Calculations on strontium potassium thallium oxide (Sr2K3TlO4) (Cm) with HSE06+D3(BJ) yield a unit cell volume (Z = 2) of 398.4 Å³ and a volume per atom of 19.92 Å³.
Calculations on MgCu2-type SrAl2 (Fd-3m) with r2SCAN meta-GGA yield a cell volume of 564.5 Å³, a number of formula units Z of 8 and a volume per atom of 23.52 Å³.
With r²SCAN+rVV10, we obtain for strontium bismuth bromide (Sr4BiBr5) (Immm) a unit cell volume (Z = 2) of 722.6 Å³.
With PET-MAD-S 1.6 (machine-learned potential), we obtain for PbMgSSe (R3m) a volume of the conventional unit cell (hexagonal axes, 12 atoms) of 281.3 Å³.
With r2SCAN meta-GGA, we obtain for the Ta-Co-Ru compound TaCo3Ru4 (Im-3m) a unit cell volume of 219.4 Å³ and a number of atoms in the cell of 16.
Calculations on zirconium tungsten carbide (Zr2WC2) (R3m) with DFT (PBEsol) yield a unit-cell volume (hexagonal axes, 15 atoms) of 204.6 Å³ and a volume per atom of 13.64 Å³.
With EAM (force field), we obtain for beta-titanium a conventional cell volume (2 atoms) of 35.67 Å³ and a volume per atom of 17.84 Å³.
Calculations on HfWCu (P4/nmm) with DFT (PBEsol) yield a cell volume V (6 atoms) of 95.37 Å³ and a volume per atom of 15.90 Å³.
With mBEEF, we obtain for magnesium cadmium zinc sulfide (MgCd2Zn3S6) (P3m1) a unit-cell volume of 267.4 Å³ and a number of atoms in the cell of 12.
Calculations on Ge2SnSiO8 (Imm2) with r2SCAN meta-GGA yield a volume of the unit cell of 231.4 Å³ and a number of atoms in the cell of 24.
With DFT (PBEsol), we obtain for MgZnGeO4 (Imma) a unit cell volume of 286.1 Å³ and a number of atoms in the cell of 28.
Calculations on Cu3PTe4 (P-43m) with DFT (PBEsol) yield a cell volume (8 atoms) of 200.6 Å³.
Calculations on Pb2O3 (Pnma) with r2SCAN meta-GGA yield a cell volume V (Z = 4) of 299.9 Å³.
Calculations on Ga3PAsSb (P3m1) with DFT (PBEsol) yield a unit-cell volume of 142.1 Å³, a number of atoms in the cell of 6 and a volume per atom of 23.68 Å³.
Calculations on LaMnSb2 (P4/nmm) with DFT-LDA yield a volume of the conventional unit cell of 190.8 Å³, a number of atoms in the cell of 8 and a volume per atom of 23.84 Å³.
Calculations on thallium palladium oxide (Tl2Pd2O7) (Fd-3m) with r2SCAN meta-GGA yield a unit cell volume of 1041 Å³ and a number of atoms in the cell of 88.
With r²SCAN+rVV10, we obtain for the Ir-Ni-Pt compound Ir10NiPt (I4/mmm) a unit cell volume (24 atoms) of 333.8 Å³.
With r²SCAN+rVV10, we obtain for barium yttrium selenide (BaY2Se3) (P-3m1) a unit cell volume (6 atoms) of 161.2 Å³ and a volume per atom of 26.86 Å³.
With r²SCAN+rVV10, we obtain for the Sr-Au-Bi compound SrAuBi (P4/nmm) a cell volume V of 177.4 Å³ and a number of atoms in the cell of 6.
Calculations on PtPdGeSi (P4mm) with MACE-MPA-0 (machine-learned potential) yield a cell volume V of 60.75 Å³ and a number of atoms in the cell of 4.
With PET-OMat-S (machine-learned potential), we obtain for the Zr-Ru-Sn compound ZrRuSn (P-62m) a unit-cell volume of 171.6 Å³ and a number of formula units Z of 3.
Calculations on the Nb-Rh-In compound Nb2Rh2In (I4/mmm) with HSE06 hybrid DFT (remark: doubtful: it relaxed to a cell whose proportions differ from the given one's by over 8%) yield a cell volume V of 168.3 Å³, a number of formula units Z of 2 and a volume per atom of 16.83 Å³.
Calculations on strontium scandium nickel arsenide (SrScNiAs2) (I-4m2) with DFT (PBEsol) yield a unit cell volume of 207.1 Å³ and a number of atoms in the cell of 10.
Calculations on SrLa2Te2F4 (I4/mmm) with HSE06 hybrid DFT yield a unit cell volume of 380.2 Å³ and a number of formula units Z of 2.